First-principles data

Compound  Symmetry  Functional  Result  observed
orthorhombic Mg2Ir  Cmcm  r²SCAN  energy above the ground-state hull 20 meV/atom; cohesive energy of the solid 3.86 eV atom⁻¹; density of states at the Fermi level 0.27 per eV per atom; γ_band 1.89 mJ/(mol K²); crystallographic density Dx 8.30 g/cm³; SOC-corrected formation energy -0.327 eV atom⁻¹  -
BaSrCuGe  R3m  r2SCAN+rVV10  energy above the ground-state hull 113 meV/atom; cohesive energy of the solid 3.49 eV atom⁻¹; density of states at the Fermi level 0.67 per eV per atom; γ_band 6.28 mJ/(mol K²); crystallographic density Dx 4.33 g/cm³  -
monoclinic LiLaEuSe3  C2/m  r2SCAN+rVV10  energy above the ground-state hull 57 meV/atom; cohesive energy of the solid 4.80 eV atom⁻¹; density of states at the Fermi level 0.25 per eV per atom; γ_band 3.60 mJ/(mol K²); crystallographic density Dx 5.59 g/cm³  -
Rb2Pd3P2  C2  r2SCAN+rVV10  energy above the ground-state hull 0.0 meV/atom; cohesive energy of the solid 3.67 eV atom⁻¹; density of states at the Fermi level 0.42 per eV per atom; γ_band 6.86 mJ/(mol K²); crystallographic density Dx 5.21 g/cm³  -
monoclinic CoFeTe4  P2/m  r2SCAN+rVV10  energy above the ground-state hull 49 meV/atom; cohesive energy of the solid 3.42 eV atom⁻¹; density of states at the Fermi level 0.38 per eV per atom; γ_band 5.46 mJ/(mol K²); crystallographic density Dx 7.38 g/cm³; SOC-corrected formation energy -0.098 eV atom⁻¹  -
orthorhombic Ni14CuAl  Amm2  r²SCAN  energy above the ground-state hull 44 meV/atom; cohesive energy of the solid 4.60 eV atom⁻¹; density of states at the Fermi level 1.06 per eV per atom; γ_band 39.8 mJ/(mol K²); crystallographic density Dx 8.85 g/cm³  -
cubic K3Cd4F12  Im-3  r²SCAN  energy above the ground-state hull 16 meV/atom; cohesive energy of the solid 3.44 eV atom⁻¹; density of states at the Fermi level 0.33 per eV per atom; γ_band 14.8 mJ/(mol K²); crystallographic density Dx 4.12 g/cm³  -
monoclinic Ca2Pd3Si2  C2/m  r²SCAN  energy above the ground-state hull 66 meV/atom; cohesive energy of the solid 4.46 eV atom⁻¹; density of states at the Fermi level 0.26 per eV per atom; γ_band 4.34 mJ/(mol K²); crystallographic density Dx 5.67 g/cm³  -
hexagonal Hf3Ir3GaGe2  P-62m  r²SCAN  energy above the ground-state hull 0.0 meV/atom; cohesive energy of the solid 6.60 eV atom⁻¹; density of states at the Fermi level 0.32 per eV per atom; γ_band 6.75 mJ/(mol K²); crystallographic density Dx 14.96 g/cm³; SOC-corrected formation energy -0.921 eV atom⁻¹  -
Ca2FeRhO6  P-1  r2SCAN+U  energy above the ground-state hull 26 meV/atom; density of states at the Fermi level 0.32 per eV per atom; γ_band 7.4 mJ/(mol K²); crystallographic density Dx 4.92 g/cm³  -
tetragonal Sc2TiAlN  P4/mmm  r²SCAN  energy above the ground-state hull 52 meV/atom; cohesive energy of the solid 5.33 eV atom⁻¹; density of states at the Fermi level 0.50 per eV per atom; γ_band 5.90 mJ/(mol K²); crystallographic density Dx 3.71 g/cm³  -
monoclinic Co2P  Pm  r²SCAN  energy above the ground-state hull 59 meV/atom; cohesive energy of the solid 4.68 eV atom⁻¹; density of states at the Fermi level 0.16 per eV per atom; γ_band 1.17 mJ/(mol K²); crystallographic density Dx 7.77 g/cm³  Co2P (Pnma): density = 7.4 g/cm³ (pycnometry)